DFT results

As5GaIn4 (space group Cm), neutral missing As atom (site 5 of 5), 30-atom cell, from the pure elements by DFT-LDA (remark: doubtful: it includes the strain energy of another functional's geometry) => formation energy 2.6 eV
Na4O5Tc (space group I4), neutral missing O atom (5-fold site), 30-atom cell, from the pure elements by AM05 (remark: doubtful: it includes the strain energy of another functional's geometry) => formation energy 3.6 eV
Au3Pd (space group Pmm2), neutral missing Pd atom, 32-atom cell, Au-rich by r²SCAN+D3(BJ) => formation energy 0.8 eV
CaNSnY2 (space group P4/mmm), neutral Sn self-interstitial, 30-atom cell, from the pure elements by r2SCAN meta-GGA => formation energy 2.0 eV
Mo3Se4Te4V (space group P1), neutral missing Te atom (site 3 of 4), 24-atom cell, from the pure elements by HSE06 hybrid DFT (remark: doubtful: it includes the strain energy of another functional's geometry) => formation energy 2.5 eV
Au4Ga3InLa2 (space group P-4m2), neutral missing Au atom (site 3 of 3), 30-atom cell, from the pure elements by mBEEF (remark: doubtful: it includes the strain energy of another functional's geometry) => formation energy 2.1 eV
CoRu2Zr3 (space group P4/mmm), neutral missing Zr atom, site 2g at 0 0 0.34, Zr-rich by r2SCAN meta-GGA (remark: ends as Co on Zr's site beside a vacancy of Co) => formation energy 3.2 eV
LaMgSn (space group P63/mmc), neutral Mg-on-Sn antisite defect, 36-atom cell, from the pure elements by r2SCAN meta-GGA => formation energy 1.8 eV
SrAgSi (space group P63/mmc), neutral Ag vacancy, 24-atom cell, from the pure elements by r²SCAN+rVV10+SOC (remark: doubtful: it includes the strain energy of another functional's geometry) => formation energy 1.4 eV
α-HIO3, neutral missing O atom, site 4a at 0.07 0.97 0.26, O-rich by r²SCAN+rVV10 => formation energy 1.5 eV
AuPtTi6 (space group Pm-3), neutral Ti-on-Au antisite defect, 32-atom cell, from the pure elements by HSE06 hybrid DFT (remark: doubtful: it includes the strain energy of another functional's geometry) => formation energy 2.5 eV
KO8P2Sb (space group R-3), neutral missing O atom, site 18f at 0.02 0.38 0.88, O-rich by r2SCAN meta-GGA => formation energy 3.7 eV
PRuTi (space group P-62m), neutral missing P atom, site 1a at 0 0 0, P-rich by r2SCAN meta-GGA => formation energy 2.6 eV
HfN4Zr4 (space group I4/m), neutral missing N atom, N-rich by r2SCAN meta-GGA => formation energy 3.8 eV
NdZn11 (space group I41/amd), neutral missing Zn atom, site 8d at 0 0 0.5, Zn-rich by r2SCAN meta-GGA => formation energy 0.5 eV
Al4GaRhSc (space group P4/mmm), neutral Ga self-interstitial, 28-atom cell, from the pure elements by HSE06 hybrid DFT (remark: doubtful: it includes the strain energy of another functional's geometry) => formation energy 2.1 eV
hexagonal Cu3P, neutral missing Cu atom (site 3 of 4), 24-atom cell, P-rich by PET-OMat-S (machine-learned potential) => formation energy -0.1 eV
Au5Hf3 (space group P4/mmm), neutral missing Au atom (site 2 of 3), 32-atom cell, Au-rich by PET-OMat-S (machine-learned potential) => formation energy 1.7 eV
alpha-O6SrTa2, neutral missing Sr atom, Sr-rich by r2SCAN meta-GGA => formation energy 11.1 eV
CdO8Sn7 (space group Pmm2), neutral missing O atom (site 2 of 5), 32-atom cell, from the pure elements by rVV10 => formation energy 2.7 eV
AgCl6Fr2Sb (space group Fm-3m), neutral interstitial O, 30-atom cell, from the pure elements by TM (remark: doubtful: it includes the strain energy of another functional's geometry) => formation energy 2.3 eV
Cd11Eu (space group I41/amd), neutral interstitial He, 24-atom cell, Cd-rich by DFT (PBEsol) => formation energy 1.2 eV
AlCu2Sc3 (space group P4/mmm), neutral missing Sc atom, site 2g at 0 0 0.32, Sc-rich by r2SCAN meta-GGA => formation energy 2.1 eV
Ga5PdSc3 (space group P31m), neutral Ga self-interstitial, 27-atom cell, from the pure elements by HSE06 hybrid DFT (remark: doubtful: it includes the strain energy of another functional's geometry) => formation energy 3.6 eV